Computed values

compound & symmetry & functional & result \\
\hline
TaCu$_{3}$Se$_{3}$S & R3m, No. 160 & r2SCAN meta-GGA & rms vibrational amplitude of copper along a single axis at T = 298 K 0.121 Å; rms vibrational amplitude of tantalum along a single axis at T = 298 K 0.080 Å; rms vibrational amplitude of selenium along a single axis at T = 298 K 0.101 Å; rms vibrational amplitude of sulfur along a single axis at T = 298 K 0.101 Å \\
CrCl$_{3}$ (chromium(III) chloride) & C2/m, No. 12 & r2SCAN+U+rVV10 & rms vibrational amplitude of chromium along a single axis at T = 298 K 0.103 Å; rms vibrational amplitude of chlorine along a single axis at T = 298 K 0.121 Å \\
Mg4B6O12S & I-43m & r2SCAN meta-GGA & rms vibrational amplitude of magnesium along a single axis at T = 298 K 0.078 Å; rms vibrational amplitude of boron along a single axis at T = 298 K 0.064 Å; rms vibrational amplitude of oxygen along a single axis at T = 298 K 0.072 Å; rms vibrational amplitude of sulfur along a single axis at T = 298 K 0.080 Å \\
K4OBr2 & I4/mmm & r2SCAN+rVV10 & rms vibrational amplitude of potassium along a single axis at T = 298 K 0.194 Å; rms vibrational amplitude of oxygen along a single axis at T = 298 K 0.127 Å; rms vibrational amplitude of bromine along a single axis at T = 298 K 0.176 Å \\
Pd$_{3}$Ta$_{2}$S$_{8}$ & Pbam, No. 55 & r2SCAN meta-GGA & rms vibrational amplitude of palladium along a single axis at T = 298 K 0.087 Å; rms vibrational amplitude of tantalum along a single axis at T = 298 K 0.079 Å; rms vibrational amplitude of sulfur along a single axis at T = 298 K 0.091 Å \\
copper molybdate-III & - & r2SCAN meta-GGA & rms vibrational amplitude of copper along a single axis at T = 298 K 0.088 Å; rms vibrational amplitude of molybdenum along a single axis at T = 298 K 0.071 Å; rms vibrational amplitude of oxygen along a single axis at T = 298 K 0.089 Å \\
Mn$_{2}$Sr$_{3}$O$_{7}$ & I4/mmm, No. 139 & r2SCAN+U & rms vibrational amplitude of strontium along a single axis at T = 298 K 0.068 Å; rms vibrational amplitude of manganese along a single axis at T = 298 K 0.051 Å; rms vibrational amplitude of oxygen along a single axis at T = 298 K 0.078 Å \\
matlockite-type strontium fluorobromide & P4/nmm, No. 129 & r2SCAN meta-GGA & rms vibrational amplitude of strontium along a single axis at T = 298 K 0.101 Å; rms vibrational amplitude of bromine along a single axis at T = 298 K 0.114 Å; rms vibrational amplitude of fluorine along a single axis at T = 298 K 0.108 Å \\
C$_{16}$H$_{10}$CdN$_{6}$S$_{2}$ & P$\bar{1}$, No. 2 & r2SCAN+rVV10 & rms vibrational amplitude of cadmium along a single axis at T = 298 K 0.145 Å; rms vibrational amplitude of carbon along a single axis at T = 298 K 0.138 Å; rms vibrational amplitude of nitrogen along a single axis at T = 298 K 0.157 Å; rms vibrational amplitude of hydrogen along a single axis at T = 298 K 0.203 Å; rms vibrational amplitude of sulfur along a single axis at T = 298 K 0.161 Å \\
BiIrP & P2$_{1}$/c, No. 14 & r2SCAN meta-GGA & rms vibrational amplitude of iridium along a single axis at T = 298 K 0.054 Å; rms vibrational amplitude of bismuth along a single axis at T = 298 K 0.062 Å; rms vibrational amplitude of phosphorus along a single axis at T = 298 K 0.063 Å \\
CdNa$_{4}$P$_{2}$ & R$\bar{3}$m, No. 166 & r2SCAN+rVV10 & rms vibrational amplitude of sodium along a single axis at T = 298 K 0.157 Å; rms vibrational amplitude of cadmium along a single axis at T = 298 K 0.141 Å; rms vibrational amplitude of phosphorus along a single axis at T = 298 K 0.120 Å \\
Ba2CuZnO2Se2 & P3m1 & r2SCAN meta-GGA & rms vibrational amplitude of barium along a single axis at T = 298 K 0.107 Å; rms vibrational amplitude of copper along a single axis at T = 298 K 0.126 Å; rms vibrational amplitude of zinc along a single axis at T = 298 K 0.115 Å; rms vibrational amplitude of oxygen along a single axis at T = 298 K 0.115 Å; rms vibrational amplitude of selenium along a single axis at T = 298 K 0.104 Å \\